First-principles data

Task: estimate the strained cells' stresses (r2SCAN+rVV10) result for chalcopyrite CuGaTe2 (temperature: 300, bands: hse06, carriers: electrons, doping: 19).
Answer: longitudinal elastic modulus (AMSET input) 96 GPa